Within r2SCAN with HSE06 band edges, a substitutional nitrogen impurity at the oxygen site (N_O) in Ba3Al(BO3)3 (space group R-3, rhombohedral) (18f site at (0.03, 0.89, 0.13)) is found to have an unpaired-spin count for q = +1 of 0.00, an unpaired-spin count for q = 0 of 1 and an unpaired-spin count for q = -1 of 0.00.

A substitutional fluorine impurity at the sulfur site (F_S) in Ag2Ga2SeS3 (space group C2, monoclinic) (4c position, (x, y, z) = (0.25, 0.23, 0.29)) was studied in r2SCAN with HSE06 band edges, where its emission linewidth at 300 K for hole capture by the -1 charge state equals 0.34 eV.

C16H28Cl6MnN4 (space group P-1) was studied in r2SCAN+rVV10, where its shear modulus μ equals 8.6 GPa, its modulus of elasticity in tension equals 22.8 GPa, its Poisson ratio equals 0.32, its crystal density equals 1.62 g cm⁻³, its B equals 19.2 GPa and its universal elastic anisotropy index equals 1.5.

Within r2SCAN+rVV10, RaCa2As2 (space group P-3m1, trigonal) is found to have a Ca–As nearest-neighbor distance of 2.95 angstrom and a Ra–As nearest-neighbor distance of 3.55 angstrom.